Calculations on Zr₂CS (space group R3m, no. 160) with DFT-PBEsol yield a unit cell volume (hexagonal axes, Z = 3) of 180.1 Å³ and a volume per atom of 15.00 Å³.
Calculations on La₂YAg₆Al₆ (space group Fmmm, no. 69) with hybrid DFT (HSE06) yield a unit cell volume of 1271 Å³, a number of formula units Z of 4 and a volume per atom of 21.19 Å³.
With DFT (r2SCAN), we obtain for Mg2Cd4S3Se3 (space group P3m1) a unit cell volume of 314.9 Å³ and a number of formula units Z of 1.
With AM05, we obtain for AgTl2AlF6 (space group Fm-3m) a unit cell volume (40 atoms) of 618.9 Å³.
Calculations on Cd₄SSe₂Te (space group P4̄m2, no. 115) with r2SCAN+D4 yield a unit cell volume of 232.5 Å³, a number of atoms in the cell of 8 and a volume per atom of 29.06 Å³.
With r2SCAN+rVV10, we obtain for PbSnO₃ (space group R3̄, no. 148) a unit cell volume (hexagonal axes) of 491.7 Å³ and a number of atoms in the cell of 30.
Calculations on Gd₃Co₇Ni₂B₆ (space group Cmmm, no. 65) with DFT (r2SCAN) yield a unit cell volume (36 atoms) of 392.8 Å³.
With rMS-RPBEl, we obtain for Ti₃Co₄Pt (space group R3̄m, no. 166) a unit cell volume (hexagonal axes) of 304.6 Å³, a number of formula units Z of 3 and a volume per atom of 12.69 Å³.
Calculations on Ti₂Nb₃C (space group C2, no. 5) with DFT (r2SCAN) yield a unit cell volume of 2238 Å³, a number of atoms in the cell of 144 and a volume per atom of 15.54 Å³.
With DFT-PBEsol, we obtain for Sc₃GaInN₅ (space group Imm2, no. 44) a unit cell volume of 222.7 Å³, a number of atoms in the cell of 20 and a volume per atom of 11.14 Å³.
Calculations on ZrAgZn (space group P-62m) with DFT (r2SCAN) yield a unit cell volume (Z = 3) of 164.3 Å³.
With DFT-PBEsol, we obtain for VF₃ (space group Pnma, no. 62) a unit cell volume (Z = 4) of 208.9 Å³ and a volume per atom of 13.06 Å³.
Calculations on Ca(OH)₂ (space group Pnma, no. 62) with DFT-PBE yield a unit cell volume (Z = 4) of 222.0 Å³ and a volume per atom of 11.10 Å³.
Calculations on TlCuTiTe₃ (space group P2₁/m, no. 11) with DFT (r2SCAN) yield a unit cell volume of 334.9 Å³ and a number of atoms in the cell of 12.
Calculations on MgTa₁₁Si₂₄ (space group C2, no. 5) with DFT (r2SCAN) yield a unit cell volume of 1043 Å³ and a number of atoms in the cell of 72.
With SG4, we obtain for Y3BiO4Se2 (space group Amm2) a unit cell volume of 346.0 Å³, a number of atoms in the cell of 20 and a volume per atom of 17.30 Å³.